- HgBi2F8 (C2/m): GGA-PBEsol cell volume V (22 atoms) 303.2 Å³, volume per atom 13.78 Å³